Computed values

- Pt3CoLa2Si4 (P-4m2): r²SCAN (remark: metallic, and in good metals electrons carry most of the heat) Pugh's ductility index (B/G) 2.09, longitudinal sound velocity 4.94 km s⁻¹, shear sound velocity 2.67 km s⁻¹, average elastic wave velocity v_m 2.98 km s⁻¹, Θ_D 339 K, amorphous limit of the lattice thermal conductivity 0.84 W/m·K
- MnZr4N2 (Cmcm): r²SCAN (remark: metallic, and in good metals electrons carry most of the heat) Pugh's ductility index (B/G) 1.40, longitudinal sound velocity 6.51 km s⁻¹, shear sound velocity 3.94 km s⁻¹, average elastic wave velocity v_m 4.35 km s⁻¹, Θ_D 520 K, amorphous limit of the lattice thermal conductivity 1.3 W/m·K
- CaAgZn2 (Cmcm): r²SCAN (remark: metallic, and in good metals electrons carry most of the heat) Pugh's ductility index (B/G) 2.91, longitudinal sound velocity 3.88 km s⁻¹, shear sound velocity 1.88 km s⁻¹, average elastic wave velocity v_m 2.11 km s⁻¹, Θ_D 233 K, amorphous limit of the lattice thermal conductivity 0.58 W/m·K
- ordered Ta1.5Nb1.5Sn (R32): r²SCAN (remark: metallic, and in good metals electrons carry most of the heat) Pugh's ductility index (B/G) 7.58, longitudinal sound velocity 4.24 km s⁻¹, shear sound velocity 1.42 km s⁻¹, average elastic wave velocity v_m 1.62 km s⁻¹, Θ_D 182 K, amorphous limit of the lattice thermal conductivity 0.56 W/m·K
- TiAlO3 (P1): r2SCAN+U Pugh's ductility index (B/G) 2.04, longitudinal sound velocity 9.40 km s⁻¹, shear sound velocity 5.12 km s⁻¹, average elastic wave velocity v_m 5.71 km s⁻¹, Θ_D 799 K, amorphous limit of the lattice thermal conductivity 2.4 W/m·K
- Ga12AgLa4 (Im-3m): r²SCAN (remark: metallic, and in good metals electrons carry most of the heat) Pugh's ductility index (B/G) 1.55, longitudinal sound velocity 4.35 km s⁻¹, shear sound velocity 2.56 km s⁻¹, average elastic wave velocity v_m 2.84 km s⁻¹, Θ_D 306 K, amorphous limit of the lattice thermal conductivity 0.69 W/m·K
- Er2EuS4 (Pnma): r²SCAN Pugh's ductility index (B/G) 1.77, longitudinal sound velocity 4.31 km s⁻¹, shear sound velocity 2.45 km s⁻¹, average elastic wave velocity v_m 2.72 km s⁻¹, Θ_D 283 K, amorphous limit of the lattice thermal conductivity 0.62 W/m·K
- BiAgSr (P63/mmc): r2SCAN+rVV10 (remark: metallic, and in good metals electrons carry most of the heat) Pugh's ductility index (B/G) 1.62, longitudinal sound velocity 3.24 km s⁻¹, shear sound velocity 1.89 km s⁻¹, average elastic wave velocity v_m 2.09 km s⁻¹, Θ_D 202 K, amorphous limit of the lattice thermal conductivity 0.41 W/m·K